Computed values

Q: What does HSE06 hybrid DFT give for MgCdCo2Ni2In2 [P-4m2]?
A: The net moment is 0.44 μB/atom.

Task: estimate the r2SCAN meta-GGA result for LaVGe [P4/nmm].
Answer: net moment 0.00 μB/atom

Task: estimate the r2SCAN meta-GGA result for WFe4B2P [I4/mcm].
Answer: net moment 0.00 μB/atom

Task: estimate the HSE06 hybrid DFT result for Cu2InAlSe4 [I-4].
Answer: net moment 0.00 μB/atom

Q: What does TASK give for La2NiAlO6 [R-3]?
A: The net moment is 0.10 μB/atom.

Q: What does r2SCAN+U give for ZnMnO(PO4) [C2/c]?
A: The net moment is 0.00 μB/atom.

Task: estimate the r2SCAN meta-GGA result for Zr5FeAu2 [Pbam].
Answer: net moment 0.00 μB/atom

Q: What does r2SCAN meta-GGA give for U2Nb3Ge4 [Pnma]?
A: The net moment is 0.00 μB/atom.

Q: What does r2SCAN meta-GGA give for Co5NiPt2 [Pbam]?
A: The net moment is 1.41 μB/atom.

Task: estimate the r2SCAN+rVV10 result for KIn2UCl8 [P2/m].
Answer: net moment 0.08 μB/atom

Q: What does r2SCAN meta-GGA give for Be2ZrN2 [P6_3/mmc]?
A: The net moment is 0.00 μB/atom.

Task: estimate the DFT (PBEsol) result for Ba2FeLi [R3m].
Answer: net moment 0.00 μB/atom

Task: estimate the r2SCAN meta-GGA result for CsRbCa2HfNb2O10 [Pmc2_1].
Answer: net moment 0.00 μB/atom

Task: estimate the r2SCAN meta-GGA result for CoZn2Si [P21].
Answer: net moment 0.00 μB/atom

Task: estimate the r2SCAN meta-GGA result for Ti2MnNiIr2Ga2 [P-4m2].
Answer: net moment 0.32 μB/atom

Task: estimate the r2SCAN meta-GGA result for cubic Pb2MgWO6.
Answer: net moment 0.00 μB/atom